monoclinic C<sub>14</sub>H<sub>24</sub>Sn<sub>2</sub> (space group #12) was studied in r²SCAN+D3(BJ), where its unit cell volume equals 848.1 Å³ and its number of formula units Z equals 2.
Pb4GeSn3 (space group Cm) was studied in vdW-DF2, where its unit cell volume equals 683.8 Å³, its number of formula units Z equals 2 and its volume per atom equals 42.74 Å³.
Within PBEsol, monoclinic Ti<sub>2</sub>TaNbCo<sub>4</sub>Al<sub>4</sub> (space group #8) is found to have a unit cell volume of 326.6 Å³ and a number of atoms in the cell of 24.
Within r2SCAN, tetragonal ZrNb<sub>2</sub>Pd<sub>9</sub> (space group #139) is found to have a unit cell volume of 373.0 Å³ and a number of formula units Z of 2.
Within r2SCAN, hexagonal La<sub>3</sub>CoGaS<sub>7</sub> (space group #173) is found to have a unit cell volume (Z = 2) of 547.0 Å³ and a volume per atom of 22.79 Å³.
KTl(CN)4 (space group I41/a) was studied in r2SCAN, where its unit cell volume equals 829.2 Å³, its number of atoms in the cell equals 40 and its volume per atom equals 20.73 Å³.
Within PBEsol, orthorhombic KRbGeAs<sub>2</sub> (space group #46) is found to have a unit cell volume (Z = 4) of 632.3 Å³.
Within PBEsol, TaMn2Al (space group Fm-3m) is found to have a unit cell volume of 209.4 Å³ and a number of formula units Z of 4.
Within MACE-MPA-0 (machine-learned potential), monoclinic Hf<sub>3</sub>ZrO<sub>8</sub> (space group #10) is found to have a unit cell volume of 154.6 Å³ and a number of formula units Z of 1.
Within PBE+D3(BJ), GaSbTe3 (space group R3m) is found to have a unit cell volume (hexagonal axes, Z = 3) of 428.7 Å³ and a volume per atom of 28.58 Å³.
pyrite-type zinc disulfide was studied in MS2, where its unit cell volume (12 atoms) equals 208.1 Å³.
monoclinic Pd<sub>2</sub>ZnSi<sub>2</sub> (space group #12) was studied in r²SCAN+D3(BJ)-ATM, where its unit cell volume (Z = 2) equals 158.2 Å³.
Within PET-MAD-S 1.6+D3(BJ) (machine-learned potential), CuAu-type copper indium disulfide is found to have a unit cell volume of 83.44 Å³ and a number of atoms in the cell of 4.
Within r2SCAN, monoclinic Y<sub>4</sub>CuO<sub>7</sub> (space group #12) is found to have a unit cell volume (Z = 2) of 308.9 Å³ and a volume per atom of 12.87 Å³.
Within HSEsol, wolframite-type MgMoO4 (space group P2/c) is found to have a unit cell volume (Z = 2) of 127.2 Å³.
Within PBEsol, Ta (space group Im-3m) is found to have a unit cell volume (2 atoms) of 35.45 Å³.
Within r2SCAN, Pb2ZnSeF4 (space group Imm2) is found to have a unit cell volume (Z = 10) of 1508 Å³.
Within r2SCAN, orthorhombic NaLi<sub>2</sub>Sb (space group #44) is found to have a unit cell volume (24 atoms) of 484.8 Å³.
CsCl-type RhIn (space group Pm-3m) was studied in r2SCAN, where its unit cell volume equals 33.06 Å³ and its number of formula units Z equals 1.
Within HSE06, tetragonal Sc<sub>2</sub>LiGa<sub>2</sub> (space group #127) is found to have a unit cell volume (Z = 2) of 193.5 Å³.
monoclinic Tl<sub>4</sub>NpSe<sub>4</sub> (space group #12) was studied in r²SCAN+rVV10, where its unit cell volume equals 543.1 Å³ and its number of formula units Z equals 2.
Within MACE-MPA-0 (machine-learned potential), tetragonal Y<sub>4</sub>MgAg (space group #123) is found to have a unit cell volume of 171.0 Å³ and a number of atoms in the cell of 6.
LaIrIn4 (space group Cmcm) was studied in r2SCAN, where its unit cell volume equals 573.1 Å³, its number of atoms in the cell equals 24 and its volume per atom equals 23.88 Å³.
Within r²SCAN+rVV10, orthorhombic CsLuCoSe<sub>3</sub> (space group #63) is found to have a unit cell volume (24 atoms) of 678.5 Å³.
Within r2SCAN, cubic Li<sub>2</sub>IrGa (space group #216) is found to have a unit cell volume of 211.2 Å³, a number of formula units Z of 4 and a volume per atom of 13.20 Å³.
Within PET-OMat-S (machine-learned potential), In2GaBN4 (space group Amm2) is found to have a unit cell volume of 193.6 Å³, a number of atoms in the cell of 16 and a volume per atom of 12.10 Å³.
orthorhombic YSc<sub>2</sub>InN<sub>4</sub> (space group #47) was studied in MACE-MPA-0 (machine-learned potential), where its unit cell volume (Z = 1) equals 101.6 Å³.
Within HISS+SOC, cubic HfMoV<sub>4</sub> (space group #216) is found to have a unit cell volume (Z = 4) of 352.9 Å³.
Within r2SCAN, orthorhombic Ta<sub>2</sub>TiVSi<sub>4</sub> (space group #25) is found to have a unit cell volume (Z = 1) of 119.1 Å³.
Within r²SCAN+D4, BPH2F6 (space group P1) is found to have a unit cell volume (10 atoms) of 115.4 Å³.
Within Stillinger-Weber (force field), Cd5S4Se (space group R3m) is found to have a unit cell volume (hexagonal axes) of 761.6 Å³ and a number of formula units Z of 3.
Within r2SCAN, monoclinic Li<sub>7</sub>Si<sub>2</sub>NO<sub>10</sub> (space group #8) is found to have a unit cell volume of 371.6 Å³ and a number of atoms in the cell of 40.